MgO in Fm-3m, +1.5% shear strain between [110] and [001]
functional: DFT (PBEsol)
bulk modulus: 157 GPa
observed: unstrained MgO (cubic, Fm-3m): bulk modulus = 160 GPa

B2 rhodium aluminide
functional: DFT (PBEsol)
bulk modulus: 213 GPa

NaO3 in Pmmn
functional: r2SCAN+rVV10
bulk modulus: 29 GPa

NiPd3Si8 in Pmmm, orthorhombic
functional: MACE-MPA-0 (machine-learned potential)
bulk modulus: 136 GPa